{"compound": "SnInAlMgO6", "space_group": "R3", "method": "DFT-HSE06", "unit cell volume (hexagonal axes, 30 atoms) [Å³]": 326.7, "volume per atom [Å³]": 10.89}
{"compound": "PbSnSSe", "space_group": "P4/mmm", "method": "PET-OMat-S (machine-learned potential)", "unit cell volume [Å³]": 110.2, "number of formula units Z": 1, "volume per atom [Å³]": 27.55}
{"compound": "BiSbSe2Te", "space_group": "R3m", "method": "PBE+D3(BJ)", "unit cell volume (hexagonal axes, 15 atoms) [Å³]": 433.3}
{"compound": "YbCrSb", "space_group": "P4/nmm", "method": "r²SCAN+rVV10", "unit cell volume (Z = 2) [Å³]": 139.7}
{"compound": "CdThSe3", "space_group": "Cmcm", "method": "DFT-PBEsol", "unit cell volume (20 atoms) [Å³]": 500.3}
{"compound": "InCsTe2", "space_group": "I4/mcm", "method": "DFT-PBE", "unit cell volume (16 atoms) [Å³]": 670.2}
{"compound": "La2MgCu", "space_group": "P4/mmm", "method": "DFT-r2SCAN", "unit cell volume [Å³]": 111.0, "number of atoms in the cell": 4, "volume per atom [Å³]": 27.74}
{"compound": "Zn2Hg2TeS3", "space_group": "C2", "method": "r²SCAN+rVV10", "unit cell volume [Å³]": 387.7, "number of formula units Z": 2}
{"compound": "alpha-uranic oxide", "space_group": "P-3m1", "method": "DFT-HSE06", "unit cell volume (Z = 1) [Å³]": 50.00}
{"compound": "PdYP", "space_group": "P63/mmc", "method": "DFT-r2SCAN", "unit cell volume (Z = 2) [Å³]": 112.8}
{"compound": "HfMoS4", "space_group": "P-6m2", "method": "r²SCAN+D3(BJ)", "unit cell volume [Å³]": 119.4, "number of formula units Z": 1}
{"compound": "barium bismuth titanate", "space_group": "Cc", "method": "DFT-r2SCAN", "unit cell volume (Z = 4) [Å³]": 1260}
{"compound": "lanthanum vanadium trioxide", "space_group": "I4/mcm", "method": "r²SCAN+U", "unit cell volume [Å³]": 241.6, "number of formula units Z": 4, "volume per atom [Å³]": 12.08}
{"compound": "PtHfS2", "space_group": "R-3m", "method": "DFT-r2SCAN", "unit cell volume (hexagonal axes, 12 atoms) [Å³]": 242.8}
{"compound": "CuLiCN2", "space_group": "Cmme", "method": "DFT-r2SCAN", "unit cell volume [Å³]": 262.2, "number of formula units Z": 4, "volume per atom [Å³]": 13.11}
{"compound": "FeMn3SiB4", "space_group": "Immm", "method": "DFT-r2SCAN", "unit cell volume (Z = 4) [Å³]": 324.4}
{"compound": "ZnBeGe2N4", "space_group": "Pc", "method": "DFT-r2SCAN", "unit cell volume [Å³]": 163.8, "number of formula units Z": 2}
{"compound": "ZrSi5N8", "space_group": "I-4", "method": "PET-OMAD-S (machine-learned potential)", "unit cell volume [Å³]": 295.6, "number of formula units Z": 2}
{"compound": "zirconium pyrovanadate", "space_group": "P21/c", "method": "DFT-r2SCAN", "unit cell volume [Å³]": 367.8, "number of atoms in the cell": 20}
{"compound": "Pb3Au12Sb", "space_group": "Fmm2", "method": "SevenNet-l3i5 (machine-learned potential)", "unit cell volume [Å³]": 1402, "number of formula units Z": 4}
{"compound": "TiCrMn2Te6", "space_group": "R3", "method": "r²SCAN+rVV10", "unit cell volume (hexagonal axes) [Å³]": 779.4, "number of formula units Z": 3}
{"compound": "calcite-type VBO3", "space_group": "R-3c", "method": "DFT-r2SCAN", "unit cell volume (hexagonal axes) [Å³]": 269.3, "number of atoms in the cell": 30}
{"compound": "CaSrHf2O6", "space_group": "P4/mmm", "method": "DFT-PBEsol", "unit cell volume [Å³]": 137.7, "number of formula units Z": 1, "volume per atom [Å³]": 13.77}
{"compound": "RhTa", "space_group": "Pmma", "method": "DFT-r2SCAN", "unit cell volume (4 atoms) [Å³]": 62.88}